orthorhombic GdSeI (Pmmn); r2SCAN+D3; unit cell volume: 216.8 Å³; number of formula units Z: 2; volume per atom: 36.14 Å³
IrCo2 (Immm); DFT (PBE); unit cell volume (6 atoms): 72.12 Å³
triclinic TiPd3Au (P-1); r2SCAN meta-GGA; unit-cell volume: 154.1 Å³; number of formula units Z: 2; volume per atom: 15.41 Å³
KMgSb (P4/nmm); rSCAN; unit cell volume (Z = 2): 191.9 Å³
NaGaO2 (I-42d); PET-OMAD-S (machine-learned potential); volume of the conventional unit cell (Z = 4): 208.5 Å³
Sm2Mn12P7 (P-6); r2SCAN meta-GGA; volume of the unit cell (Z = 1): 303.4 Å³
triclinic RbAs4O6F (P1); rev-vdW-DF2; unit cell volume: 216.2 Å³; number of atoms in the cell: 12; volume per atom: 18.02 Å³
cubic RhPb2 (Fm-3m); OFR2; volume of the unit cell: 283.8 Å³; number of atoms in the cell: 12
hexagonal PdSn (P63/mmc); PET-OMAD-S (machine-learned potential); cell volume V: 78.86 Å³; number of formula units Z: 2; volume per atom: 19.72 Å³
Na2PuCl6 (C2/m); PET-OMat-S (machine-learned potential); volume of the conventional unit cell: 577.5 Å³; number of formula units Z: 2; volume per atom: 32.08 Å³
triclinic Mg4In2O6(O2) (P-1); r2SCAN meta-GGA; volume of the conventional unit cell: 454.9 Å³; number of atoms in the cell: 42
ZnSnN2 (P-6m2); DFT (PBEsol); unit cell volume (Z = 1): 51.22 Å³; volume per atom: 12.80 Å³
cubic ZrTa2 (Fd-3m); r2SCAN meta-GGA; unit cell volume: 484.8 Å³; number of atoms in the cell: 24; volume per atom: 20.20 Å³
monoclinic Ca3ZnSi2 (P21/m); r2SCAN meta-GGA; volume of the conventional unit cell (12 atoms): 284.6 Å³
monoclinic MgCd3S2Se2 (Pm); r2SCAN meta-GGA; unit cell volume: 211.2 Å³; number of formula units Z: 1; volume per atom: 26.39 Å³
half-Heusler LuPtSb (F-43m); r2SCAN+rVV10; unit cell volume: 270.4 Å³; number of formula units Z: 4; volume per atom: 22.53 Å³